Calculated properties

According to r²SCAN, D022 vanadium trialuminide has an αV/3 at 300 K of 9.3 ×10⁻⁶ K⁻¹, a mean coefficient of linear thermal expansion from 300 to 1000 K of 10.5 ×10⁻⁶ K⁻¹, a full-QHA average linear expansion coefficient α at 300 K of 9.6 ×10⁻⁶ K⁻¹, an electronic contribution to the CTE of 0.1 ×10⁻⁶ K⁻¹, a thermodynamic Gruneisen parameter (300 K) of 1.47 and an isochoric temperature derivative of pressure at 300 K of 3.6 MPa/K.